PBEsol run on Fe2Ni3Ru3 (Pmmm) finished: cell volume V (8 atoms) = 93.93 Å³
r2SCAN+rVV10 run on GaLaTe3 (Cmcm) finished: cell volume V = 668.4 Å³, number of atoms in the cell = 20
PBEsol run on Ag6BaMg4Sr (P6/mmm) finished: cell volume V = 271.1 Å³, number of formula units Z = 1
r2SCAN+D4 run on MoS4W (P-6m2) finished: cell volume V = 119.1 Å³, number of formula units Z = 1, volume per atom = 19.85 Å³
r2SCAN run on B20 OsSi finished: cell volume V (8 atoms) = 107.7 Å³
r2SCAN run on AlPSe2S2 (P222) finished: cell volume V = 355.6 Å³, number of atoms in the cell = 12
PBE0 run on CoFe2O4 (Imma) finished: cell volume V = 293.7 Å³, number of formula units Z = 4
GFN1-xTB (tight binding) run on RuCu8 (I4/mmm) finished: cell volume V (18 atoms) = 251.7 Å³
Tersoff (force field) run on zinc blende GaN (F-43m) finished: cell volume V (8 atoms) = 91.03 Å³
PET-MAD-S 1.6+D3(BJ) (machine-learned potential) run on MoS2Se2W (P3m1) finished: cell volume V = 230.4 Å³, number of atoms in the cell = 12
r2SCAN run on Hg4SSe2Te (C2/m) finished: cell volume V = 388.8 Å³, number of formula units Z = 2
r2SCAN run on Ba3Bi2O6 (I4/mmm) finished: cell volume V = 425.3 Å³, number of formula units Z = 2